Calculated properties

crystal; space group; method; result
AlAgMg2S4; I-42m, no. 121; DFT (r2SCAN); cell volume V (Z = 2) 351.5 Å³
strontium chlorapatite (Sr5P3O12Cl); -; DFT (r2SCAN); "cell volume V (Z = 2) 609.8 Å³; volume per atom 14.52 Å³"
Zn3AuCa2; R-3m, no. 166; DFT (r2SCAN); cell volume V (hexagonal axes, Z = 3) 355.4 Å³
Ni7Ca3B2; R-3m, no. 166; DFT (r2SCAN); "cell volume V (hexagonal axes) 475.2 Å³; number of formula units Z 3"
In2Ga5Sb7; R3m; DFT (r2SCAN); "cell volume V (hexagonal axes) 1288 Å³; number of formula units Z 3; volume per atom 30.66 Å³"
AlGaSb2; P-4m2; PET-OMAD-S (machine-learned potential); "cell volume V 115.3 Å³; number of formula units Z 1; volume per atom 28.83 Å³"
m-Nb12O29; -; hybrid DFT (HSE06); cell volume V (Z = 2) 1143 Å³
PdPtNi2; P2/m; EAM (force field); "cell volume V 51.32 Å³; number of formula units Z 1; volume per atom 12.83 Å³"
HgNa2Cl4; Cmmm, no. 65; r2SCAN+rVV10; "cell volume V 341.6 Å³; number of formula units Z 2; volume per atom 24.40 Å³"
Th3Ge2; P4/mbm, no. 127; DFT (r2SCAN); cell volume V (10 atoms) 266.2 Å³
Bi4Pt4Ti2Hf; I-42m, no. 121; PBE0-1/3+SOC; "cell volume V (Z = 2) 501.6 Å³; volume per atom 22.80 Å³"
Al4FeY; P2_1/m, no. 11; DFT (r2SCAN); "cell volume V 208.9 Å³; number of formula units Z 2"
Cd4SSe2Te; P4mm; DFT (r2SCAN); "cell volume V 191.7 Å³; number of formula units Z 1"
Cr2S2Cl; Pnma; DFT (r2SCAN); "cell volume V (Z = 4) 375.4 Å³; volume per atom 18.77 Å³"
fluorite-type PtGa2; Fm-3m; PET-OMAD-S (machine-learned potential); "cell volume V 207.4 Å³; number of formula units Z 4"
ReLiRbCl6; P-31c, no. 163; r2SCAN+rVV10; cell volume V (18 atoms) 506.7 Å³
SrNa2O2; P-3m1, no. 164; DFT (r2SCAN); cell volume V (5 atoms) 75.60 Å³
Cu5Sc; F-43m, no. 216; LDA+SOC; "cell volume V 299.6 Å³; number of atoms in the cell 24; volume per atom 12.48 Å³"
LuO2H; Pnma, no. 62; r2SCANh; cell volume V (Z = 4) 162.4 Å³
ordered InP0.5As0.5; Pmc2_1, no. 26; GFN1-xTB (tight binding); cell volume V (8 atoms) 218.0 Å³
In2PSb; R-3m; DFT-PBEsol; cell volume V (hexagonal axes, 12 atoms) 285.0 Å³
Rh12PtCo2; I4/m, no. 87; PET-OMat-S (machine-learned potential); "cell volume V 414.2 Å³; number of atoms in the cell 30"
Hf2Si2CGe3; Amm2, no. 38; DFT-PBE; "cell volume V 324.7 Å³; number of atoms in the cell 16"
AlIn2P2Sb; Imm2, no. 44; PET-OMat-S (machine-learned potential); "cell volume V 329.7 Å³; number of formula units Z 2"